Simulation summary

Task: estimate the HSE06 hybrid DFT result for a (11-20)-oriented surface of SrMgAuAg [R3m, #160] (9.4 Å film).
Answer: density of states within about 0.2 eV of the Fermi level 0.389 states/eV per atom

Task: estimate the r²SCAN+rVV10 result for CaN$_2$Br$_2$ [C2/m, #12].
Answer: electron mass within layers 0.84 m_e, electron density of states mass 2.4 m_e, effective density of conduction states at 300 K 9.3e+19 per cm³, distance to the next conduction band 0.17 eV, hole mass 4.4 m_e and hole mass within layers 3.0 m_e

Task: estimate the r²SCAN with HSE06 band edges result for Zn-site Zr ($\mathrm{Zr_{Zn}}$) in ZnO (in the growth that favours it most) (remark: further charges may be stable).
Answer: formation energy with Fermi level at valence band top (charge +2) -3.23 eV, formation energy with Fermi level at valence band top (charge +1) -0.84 eV and formation energy with Fermi level at valence band top (charge 0) 1.66 eV

Task: estimate the HSE06 hybrid DFT result for MgP$_3$Te [P2$_1$, #4].
Answer: theoretical least direct gap 0.89 eV and theoretical band gap with spin-orbit coupling 0.89 eV

Task: estimate the a learned potential, in random cells that it relaxed and DFT didn't result for Cd4TeS3 [Pmn21] (pair: S Te).
Answer: ordering energy by a learned potential, in cells that it relaxed and DFT didn't 7 meV per atom

Task: estimate the SCAN result for AuTlCl$_4$ [C2/m, #12] (remark: doubtful: it includes the strain energy of another functional's geometry).
Answer: formation energy -0.73 eV per atom

Task: estimate the r2SCAN meta-GGA result for a (051)-oriented surface of Ca$_5$YGe$_3$ [Imm2, #44].
Answer: surface energy 0.69 J/m²

Task: estimate the r2SCAN meta-GGA result for Ag$_2$RbPS$_4$ [I-42m, #121] (remark: without LO-TO splitting).
Answer: highest zone-center phonon frequency 521 cm⁻¹

Q: What does r2SCAN meta-GGA give for a (10-11)-oriented surface of ZrTi$_3$Sb$_4$ [R3, #146] (top layer Ti, then Sb, Sb, Ti and Zr and, on the other side, top layer TiSb, then Sb)?
A: The mean surface energy is 0.97 J/m² and the mean tensile surface stress averaged over directions is 1.7 N/m.

Q: What does r2SCAN meta-GGA give for LaBiO$_4$ [P2$_1$/c, #14]?
A: The electronic permittivity is 5.40, the ionic permittivity is 13.0, the refractive index is 2.32, the birefringence is 0.095, the reflectance below the gap is 0.158 and the electronic polarisability is 12.7 Å³ per formula unit.

Task: estimate the r²SCAN with HSE06 band edges result for O-site N ($\mathrm{N_{O}}$) in Rb$_2$Li$_{14}$Pb$_3$O$_{14}$ [Immm, #71] (site 8l at 0 0.19 0.37) (remark: further charges may be stable).
Answer: transition level above valence band (+3/+2) 0.78 eV, transition level below conduction band (+3/+2) 2.65 eV, transition level above valence band (+2/0) 1.06 eV, transition level below conduction band (+2/0) 2.36 eV, transition level above valence band (0/-1) 1.92 eV and transition level below conduction band (0/-1) 1.51 eV

Q: What does r2SCAN meta-GGA give for Pt5Cu2In [Pbam]?
A: The field gradient Vzz (Cu) is -1.44 ×10²¹ V/m², the field gradient's asymmetry (Cu) is 0.68, the quadrupole coupling size (Cu) is 7.67 MHz, the highest NQR line (Cu) is 4.13 MHz, the field gradient Vzz (In) is -8.32 ×10²¹ V/m² and the field gradient's asymmetry (In) is 0.19.

Q: What does r2SCAN meta-GGA give for La$_4$ZnAl$_3$ [R-3m, #166]?
A: The absorption of a small sphere in water (400 to 700 nm) is 14 μm²/μm³ and the absorption of a small sphere in water (700 to 1350 nm) is 3.5 μm²/μm³.

Q: What does GFN1-xTB (tight binding) give for B$_4$PAs$_2$Sb [R3m, #160] (remark: without LO-TO splitting)?
A: The highest zone-center phonon frequency is 769 cm⁻¹.

Task: estimate the r²SCAN+SOC result for Rh-site Ag ($\mathrm{Ag_{Rh}}$) (next to 8 Ti) in Ti$_3$MoRh$_2$ [P-3m1, #164] (1 in 12) (remark: doubtful: it includes the strain energy of another functional's geometry).
Answer: substitution energy 2.65 eV

Task: estimate the r²SCAN+rVV10 shifted to the HSE06 gap result for Rb$_3$Sc$_3$TiSe$_8$ [R-3m, #166].
Answer: refractive index at 589 nm (across c) 2.93 and refractive index at 589 nm (along c) 2.66

Q: What does r2SCAN meta-GGA give for Rb$_2$CdO$_2$ [Pbcn, #60]?
A: The bulk modulus is 43 GPa.

Task: estimate the r2SCAN meta-GGA result for LuTaO$_4$ [P2$_1$/c, #14].
Answer: field gradient Vzz (Lu) 13.1 ×10²¹ V/m², field gradient's asymmetry (Lu) 0.86, quadrupole coupling size (Lu) 1102 MHz, highest NQR line (Lu) 217 MHz, field gradient Vzz (Ta) 11.1 ×10²¹ V/m² and field gradient's asymmetry (Ta) 0.94

Q: What does HSE06 hybrid DFT give for electrons in RbHoS2 [R-3m]?
A: The highest power factor over relaxation time (300 K) is 12 ×10¹⁰ W/(m K² s), the highest power factor over relaxation time (600 K) is 33 ×10¹⁰ W/(m K² s) and the highest power factor over relaxation time (900 K) is 60 ×10¹⁰ W/(m K² s).

Task: estimate the r2SCAN meta-GGA result for Ti2IrPt [P4/mmm].
Answer: states at the Fermi level per eV per atom of its element (Ti 3d) 1.09, states at the Fermi level per eV per atom of its element (Ir 5d) 0.21 and states at the Fermi level per eV per atom of its element (Pt 5d) 0.25

Q: What does r²SCAN with HSE06 band edges give for a C vacancy ($\mathrm{V_{C}}$) in Al$_2$CS [P-4m2, #115] (remark: further charges may be stable)?
A: The zero phonon line (electron capture at charge +4) is 0.92 eV, the relaxation energy (electron capture at charge +4) is 0.74 eV, the mean phonon energy (electron capture at charge +4) is 28 meV, the lower bound on the Huang Rhys factor (electron capture at charge +4) is 26.6 and the classical barrier to nonradiative capture (electron capture at charge +4) is 0.01 eV.

Task: estimate the r2SCAN meta-GGA result for the (10-11) surface of SrMg2N2 [P-3m1] (ending in Mg over N).
Answer: surface energy 0.84 J/m²

Q: What does r2SCAN meta-GGA give for BiTiS$_2$ [P2/c, #13]?
A: The electrons per atom (filled shells, S 3p) is 4.6 and the band centre from the Fermi level (filled shells, S 3p) is -4.03 eV.

Task: estimate the r²SCAN + SOC result for electrons in GeTa2O6 [Cc].
Answer: Seebeck coefficient at 300 K (doping 1e+18 per cm³) -698 μV/K, Seebeck coefficient at 300 K (doping 1e+19 per cm³) -500 μV/K, Seebeck coefficient at 300 K (doping 1e+20 per cm³) -304 μV/K and Seebeck coefficient at 300 K (doping 1e+21 per cm³) -119 μV/K